First-principles data

compound  symmetry  functional  unit-cell volume [Å³]  number of formula units Z
Ga2PAs  P-4m2  GFN1-xTB (tight binding)  185.8  2
GaAlN2  P3m1  r2SCAN  43.64  1